Formula & Space group & Case & Theory & Result \\
\hline
Ga$_{5}$As$_{2}$PS$_{3}$ & Pmm2 & - & HSE06 hybrid DFT & calculated band gap 2.06 eV \\
LiGdPb & P63mc & - & r2SCAN meta-GGA & shear modulus 41.3 GPa; Young's modulus 98 GPa \\
TaIrCo$_{2}$ & P4/mmm & - & SevenNet-l3i5 (machine-learned potential) & lowest optical phonon at the zone centre (negative if imaginary) 55.90 cm⁻¹ \\
tetragonal tungstic oxide & P4/nmm & molybdenum-for-tungsten substitution, under -1% of biaxial strain in the (001) plane, 1 in 8 & DFT (PBEsol) & lattice constant a 5.284 Å; lattice constant c 3.963 Å; mean distance from the doped site to its 5 nearest neighbours 1.850 Å; change in volume per atom 0.151 % \\